First-principles data

BiInSeS2 (space group Pnma) / vdW-DF-cx / unit-cell volume 487.0 Å³ / number of formula units Z 4
Al(OH)2I·2H2O (space group C2/c) / r²SCAN+rVV10 / conventional cell volume (Z = 4) 564.5 Å³ / volume per atom 11.76 Å³